Computed values

1. Y$_{3}$GaO [No. 63]: r2SCAN, with independent particles imaginary refractive index k of the film at 248 nm 1.46, film n at 248 nm 1.76
2. CoSb2O4 [P42/mbc]: r2SCAN with the gap of HSE06, with independent particles imaginary refractive index k of the film at 248 nm 0.31, film n at 248 nm 2.57
3. ErCu6O8Cl [Fm-3m, #225]: r2SCAN+U, with independent particles imaginary refractive index k of the film at 248 nm 0.58, film n at 248 nm 1.65
4. Sn$_{3}$SbTe$_{2}$ [No. 71]: r2SCAN+rVV10, with independent particles imaginary refractive index k of the film at 248 nm 1.65, film n at 248 nm 0.76